Crystal; Space group; Method; Result
AgAu2; Immm; MACE-MPA-0 (machine-learned potential); "volume of the unit cell 108.1 Å³; number of formula units Z 2"
KPbBiTeO6; P2_1; r2SCAN; "volume of the unit cell 299.8 Å³; number of atoms in the cell 20"